| Formula | Symmetry | Theory | Result |
|---|---|---|---|
| Tm<sub>5</sub>Ge<sub>3</sub>C | #193 | r2SCAN | mean Bader atomic volume of thulium 16.1 Å3; mean Bader atomic volume of germanium 31.1 Å3; mean Bader atomic volume of carbon 16.6 Å3 |
| MgHfZr2N4 | P2/m | r2SCAN | mean Bader atomic volume of magnesium 4.8 Å3; mean Bader atomic volume of hafnium 10.8 Å3; mean Bader atomic volume of zirconium 11.2 Å3; mean Bader atomic volume of nitrogen 13.7 Å3 |
| La<sub>4</sub>Rh<sub>3</sub>Zn | #25 | r2SCAN | mean Bader atomic volume of lanthanum 23.5 Å3; mean Bader atomic volume of rhodium 26.7 Å3; mean Bader atomic volume of zinc 22.6 Å3 |
| BaNiPuO<sub>6</sub> | #15 | r2SCAN+U | mean Bader atomic volume of barium 26.1 Å3; mean Bader atomic volume of nickel 7.8 Å3; mean Bader atomic volume of plutonium 13.1 Å3; mean Bader atomic volume of oxygen 15.2 Å3 |
| La<sub>2</sub>Ag<sub>2</sub>Ga | #12 | r2SCAN | mean Bader atomic volume of lanthanum 25.8 Å3; mean Bader atomic volume of silver 27.7 Å3; mean Bader atomic volume of gallium 23.3 Å3 |
| Sc2TiRh3 | P4/mmm | r2SCAN | mean Bader atomic volume of scandium 10.2 Å3; mean Bader atomic volume of titanium 9.5 Å3; mean Bader atomic volume of rhodium 22.1 Å3 |
| Y<sub>2</sub>TiRh<sub>4</sub>Ge<sub>3</sub> | #115 | r2SCAN | mean Bader atomic volume of yttrium 15.4 Å3; mean Bader atomic volume of titanium 11.0 Å3; mean Bader atomic volume of rhodium 20.9 Å3; mean Bader atomic volume of germanium 16.9 Å3 |